Computed values

Compound & Symmetry & Theory & Cell volume [Å³] & Number of formula units Z & Volume per atom [Å³] \\
\hline
NiRhTeO$_{6}$ & P4$_{2}$nm & r²SCAN+U & 192.2 & 2 & 10.68 \\